W2MoTa in No. 225
functional: optB88-vdW
remark: doubtful
electronic density of states near the Fermi level (within about 0.2 eV): 0.400 states/eV per atom

Ba2IrRhSb2F2 in P-4m2
functional: DFT-PBEsol
electronic density of states near the Fermi level (within about 0.2 eV): 0.554 states/eV per atom

ScHf3P2 in No. 115
functional: DFT-r2SCAN
electronic density of states near the Fermi level (within about 0.2 eV): 0.655 states/eV per atom

Mo2VHfN4 in No. 156, (0001) biaxial strain, ε = +0.5%
functional: DFT-PBEsol
remark: doubtful: the average over energy may be far from the value at the Fermi level itself, and can even change the other way
electronic density of states near the Fermi level (within about 0.2 eV): 0.450 states/eV per atom

InSn in I41/amd
functional: HSEsol
electronic density of states near the Fermi level (within about 0.2 eV): 0.456 states/eV per atom
average Fermi velocity: 11.62 10⁵ m/s

Ti2CoPd in P4/mmm
functional: r²SCAN+rVV10
electronic density of states near the Fermi level (within about 0.2 eV): 0.861 states/eV per atom
average Fermi velocity: 2.540 10⁵ m/s
spin polarisation of the electronic states near the Fermi level: 27.82 %
highest spin magnetic moment among all atomic sites: 1.298 Bohr magnetons

Sc2GeSi2 in P4/mbm
functional: r²SCAN+rVV10
remark: doubtful
electronic density of states near the Fermi level (within about 0.2 eV): 0.392 states/eV per atom

Co3Pd2Ni3 in R3m, (11-20) surface, 5.1 Å film
functional: DFT-PBEsol
electronic density of states near the Fermi level (within about 0.2 eV): 1.398 states/eV per atom
spin polarisation of the electronic states near the Fermi level: -75.82 %
highest spin magnetic moment among all atomic sites: 1.969 Bohr magnetons

Al2PtNb in No. 123, -1.5% uniaxial strain parallel to [001]
functional: SCAN
remark: doubtful: it relaxed to a cell whose proportions differ from the given one's by over 8%
electronic density of states near the Fermi level (within about 0.2 eV): 0.401 states/eV per atom
average Fermi velocity: 5.886 10⁵ m/s
ΔE vs. the undeformed cell: 1.488 meV atom⁻¹
uniaxial tensile stress (negative in compression): -1.957 GPa

PtS in No. 186
functional: DFT-r2SCAN
electronic density of states near the Fermi level (within about 0.2 eV): 0.747 states/eV per atom
average Fermi velocity: 4.421 10⁵ m/s
E − E(P42/mmc): 498.5 meV atom⁻¹

Al3InBSb5 in No. 160
functional: TASK
electronic density of states near the Fermi level (within about 0.2 eV): 0.026 states/eV per atom

ZnAuY2 in No. 123
functional: WC
electronic density of states near the Fermi level (within about 0.2 eV): 0.732 states/eV per atom
average Fermi velocity: 3.518 10⁵ m/s

NiAg4 in Immm, on the lattice of AuAg4
functional: HSE12
electronic density of states near the Fermi level (within about 0.2 eV): 0.288 states/eV per atom

Sn2GaNb5 in No. 15, (001) slab, d_slab = 11.5 Å
functional: rev-vdW-DF2
electronic density of states near the Fermi level (within about 0.2 eV): 0.749 states/eV per atom

RuCo2Ni in Cm, +2.25% shear strain between [100] and [010]
functional: DFT (LDA)
electronic density of states near the Fermi level (within about 0.2 eV): 1.567 states/eV per atom
average Fermi velocity: 2.322 10⁵ m/s
spin polarisation of the electronic states near the Fermi level: -9.14 %
highest spin magnetic moment among all atomic sites: 0.984 Bohr magnetons

LaRhAl4Si2 in P4/mmm
functional: DFT (LDA)
electronic density of states near the Fermi level (within about 0.2 eV): 0.317 states/eV per atom

In2Zn in No. 225
functional: AM05
electronic density of states near the Fermi level (within about 0.2 eV): 0.360 states/eV per atom

Al2Ru3Ta in No. 123
functional: DFT (LDA)
electronic density of states near the Fermi level (within about 0.2 eV): 0.385 states/eV per atom

ZrCaP2 in No. 166
functional: DFT-PBEsol
electronic density of states near the Fermi level (within about 0.2 eV): 0.162 states/eV per atom
average Fermi velocity: 6.074 10⁵ m/s
VRH shear modulus G: 55.83 GPa
polycrystalline Young's modulus (Hill): 138.0 GPa
elastic constant C11: 159.5 GPa
elastic constant C12: 42.96 GPa

Pd3Pt in No. 187
functional: DFT-PBEsol
electronic density of states near the Fermi level (within about 0.2 eV): 2.166 states/eV per atom
average Fermi velocity: 2.540 10⁵ m/s
ħω_p (directional average): 6.148 eV
in-plane Drude plasma frequency: 6.624 eV
ωp ∥ c: 5.061 eV
ρ0λ averaged over transport directions: 4.521 10⁻¹⁶ Ω m²

ZnAg2 in No. 139, (100) biaxial strain, ε = -1.2%
functional: M11-L
electronic density of states near the Fermi level (within about 0.2 eV): 0.292 states/eV per atom
average Fermi velocity: 11.24 10⁵ m/s

GaNb2C MAX phase in No. 194, (10-10) biaxial strain, ε = +0.8%
functional: DFT-PBEsol
electronic density of states near the Fermi level (within about 0.2 eV): 0.432 states/eV per atom
ΔE vs. the undeformed cell: 2.082 meV atom⁻¹
mean in-plane stress σ∥ (positive = tensile): 2.863 GPa

Ni4Nb in No. 166
functional: DFT (LDA)
electronic density of states near the Fermi level (within about 0.2 eV): 1.655 states/eV per atom
spin polarisation of the electronic states near the Fermi level: -52.59 %
highest spin magnetic moment among all atomic sites: 0.552 Bohr magnetons

MoTa2Si2 in No. 127, (100) slab, d_slab = 9.8 Å
functional: HSE03
electronic density of states near the Fermi level (within about 0.2 eV): 0.362 states/eV per atom

AgNb2C in No. 194
functional: DFT (LDA)
electronic density of states near the Fermi level (within about 0.2 eV): 0.523 states/eV per atom

Ga6RhSr2 in No. 164, (10-10) slab, d_slab = 5.2 Å
functional: DFT-r2SCAN
electronic density of states near the Fermi level (within about 0.2 eV): 0.413 states/eV per atom

NbSc2Si2 in No. 127, (100) slab, d_slab = 13.7 Å
functional: optPBE-vdW
electronic density of states near the Fermi level (within about 0.2 eV): 1.058 states/eV per atom

Ag3Au2Pd2 in No. 12, (001) slab, d_slab = 12.5 Å
functional: DFT-r2SCAN
electronic density of states near the Fermi level (within about 0.2 eV): 0.261 states/eV per atom

TiTa2SiC4 in No. 156
functional: DFT-r2SCAN
electronic density of states near the Fermi level (within about 0.2 eV): 0.456 states/eV per atom

ordered ZrS1.5Se0.5 in No. 42, external pressure of 16 GPa
functional: rVV10
electronic density of states near the Fermi level (within about 0.2 eV): 0.437 states/eV per atom

NiV4 in No. 12, at the lattice parameters of V4Rh
functional: DFT (LDA)
electronic density of states near the Fermi level (within about 0.2 eV): 1.413 states/eV per atom

CuNb in No. 10
functional: DFT-r2SCAN
electronic density of states near the Fermi level (within about 0.2 eV): 0.830 states/eV per atom